Within r2SCAN meta-GGA, BePd2 (No. 139) is found to have a real part of the dielectric constant at a wavelength of 633 nm of -7.3 and an imaginary part of the dielectric constant at a wavelength of 633 nm of 16.

AsBa2GeP (No. 11) was studied in r²SCAN+rVV10, where its real part of the dielectric constant at a wavelength of 633 nm equals 5.6 and its imaginary part of the dielectric constant at a wavelength of 633 nm equals 4.8.

Within r2SCAN meta-GGA, As2Au2La (No. 139) is found to have a real part of the dielectric constant at a wavelength of 633 nm of 7.8 and an imaginary part of the dielectric constant at a wavelength of 633 nm of 17.

HfPd2Zn3 (P4mm) was studied in r2SCAN meta-GGA, where its real part of the dielectric constant at a wavelength of 633 nm equals -6.3 and its imaginary part of the dielectric constant at a wavelength of 633 nm equals 12.

Within r2SCAN meta-GGA, ordered Ta0.5Nb2.5Ru2 (No. 12) is found to have a real part of the dielectric constant at a wavelength of 633 nm of 5.6 and an imaginary part of the dielectric constant at a wavelength of 633 nm of 40.

TaMnRu2 (Fm-3m) was studied in r2SCAN meta-GGA, where its real part of the dielectric constant at a wavelength of 633 nm equals 13 and its imaginary part of the dielectric constant at a wavelength of 633 nm equals 27.

YNi4ZnGa2 (R-3m) was studied in r2SCAN meta-GGA, where its real part of the dielectric constant at a wavelength of 633 nm equals -7.8 and its imaginary part of the dielectric constant at a wavelength of 633 nm equals 14.

TiRhGa (P-62m) was studied in r2SCAN meta-GGA, where its real part of the dielectric constant at a wavelength of 633 nm equals 13 and its imaginary part of the dielectric constant at a wavelength of 633 nm equals 29.

AgAl3Y2Zn4 (No. 115) was studied in r2SCAN meta-GGA, where its real part of the dielectric constant at a wavelength of 633 nm equals -0.64 and its imaginary part of the dielectric constant at a wavelength of 633 nm equals 17.

Ca3Ir2Si3 (No. 63) was studied in r2SCAN meta-GGA, where its real part of the dielectric constant at a wavelength of 633 nm equals 0.27 and its imaginary part of the dielectric constant at a wavelength of 633 nm equals 11.

Ga8Pd4Sr (No. 139) was studied in r2SCAN meta-GGA, where its real part of the dielectric constant at a wavelength of 633 nm equals -4.2 and its imaginary part of the dielectric constant at a wavelength of 633 nm equals 25.

Within r2SCAN meta-GGA, BiSc2O2 (I4/mmm) is found to have a real part of the dielectric constant at a wavelength of 633 nm of 5.6 and an imaginary part of the dielectric constant at a wavelength of 633 nm of 3.5.

In2NbPd9 (No. 123) was studied in r2SCAN meta-GGA, where its real part of the dielectric constant at a wavelength of 633 nm equals -8.4 and its imaginary part of the dielectric constant at a wavelength of 633 nm equals 41.

NbRu3Ti4 (No. 47) was studied in r2SCAN meta-GGA, where its real part of the dielectric constant at a wavelength of 633 nm equals 5.7 and its imaginary part of the dielectric constant at a wavelength of 633 nm equals 34.

GaRh2Sc3 (No. 123) was studied in r2SCAN meta-GGA, where its real part of the dielectric constant at a wavelength of 633 nm equals -3.1 and its imaginary part of the dielectric constant at a wavelength of 633 nm equals 15.

AgFePd2 (No. 160) was studied in r2SCAN meta-GGA, where its real part of the dielectric constant at a wavelength of 633 nm equals -6.6 and its imaginary part of the dielectric constant at a wavelength of 633 nm equals 17.

Au2RhSc3 (No. 123) was studied in r2SCAN meta-GGA, where its real part of the dielectric constant at a wavelength of 633 nm equals -3.6 and its imaginary part of the dielectric constant at a wavelength of 633 nm equals 5.9.

Within r2SCAN meta-GGA, Ni2PdY3 (No. 123) is found to have a real part of the dielectric constant at a wavelength of 633 nm of -3.2 and an imaginary part of the dielectric constant at a wavelength of 633 nm of 10.

Within r2SCAN meta-GGA, MgZr7 (No. 225) is found to have a real part of the dielectric constant at a wavelength of 633 nm of -6.6 and an imaginary part of the dielectric constant at a wavelength of 633 nm of 17.

In2Rh3Sc2 (No. 166) was studied in r2SCAN meta-GGA, where its real part of the dielectric constant at a wavelength of 633 nm equals 1.7 and its imaginary part of the dielectric constant at a wavelength of 633 nm equals 15.

Pd3Zr (No. 194) was studied in r2SCAN meta-GGA, where its real part of the dielectric constant at a wavelength of 633 nm equals 24 and its imaginary part of the dielectric constant at a wavelength of 633 nm equals 21.

Al2Ba3Ge2 (No. 71) was studied in r2SCAN meta-GGA, where its real part of the dielectric constant at a wavelength of 633 nm equals 8.0 and its imaginary part of the dielectric constant at a wavelength of 633 nm equals 15.

Within r2SCAN meta-GGA, Ba5Ga5Pb (No. 187) is found to have a real part of the dielectric constant at a wavelength of 633 nm of 3.7 and an imaginary part of the dielectric constant at a wavelength of 633 nm of 21.

H3NaPd (No. 221) was studied in r2SCAN meta-GGA, where its real part of the dielectric constant at a wavelength of 633 nm equals -6.0 and its imaginary part of the dielectric constant at a wavelength of 633 nm equals 15.